Formula; Space group; Method; Result
In₂Ir; #70; r2SCAN meta-GGA; "5d-projected local density of states at the Fermi level per eV per iridium atom 0.60; 5s-projected local density of states at the Fermi level per eV per indium atom 0.092; 5p-projected local density of states at the Fermi level per eV per indium atom 0.31"
Pd₅PtY₄; #12; r2SCAN meta-GGA; "plasma energy ħω_p 3.51 eV; Fermi velocity vF (rms) 4.61 ×10⁵ m/s; electrical resistivity times electron MFP 19.6 ×10⁻¹⁶ Ω m²; minimum plasma frequency 3.07 eV; ħω_p (max) 3.85 eV; ρλ product along the best axis 17.0 ×10⁻¹⁶ Ω m²"